Computed values

We ran r²SCAN+U on cubic Y3Fe2Al3O12 (Ia-3d) and found that its mean atomic volume is 11 Å³ per atom.